lutetium indium sulfide LuInS3 (space group Cmc21); HSE06+D3(BJ) (remark: doubtful: it includes the strain energy of another functional's geometry); ΔEf: -1.6 eV atom⁻¹
CuMgSi2O6 (space group C2/c); r²SCAN; ΔEf: -2.5 eV atom⁻¹
alpha-GaAgO2 (space group R-3m); HSEsol; ΔEf: -1.4 eV atom⁻¹
zirconium titanium boride Zr3TiB2 (space group Cm); rSCAN (remark: doubtful: it includes the strain energy of another functional's geometry); ΔEf: -0.5 eV atom⁻¹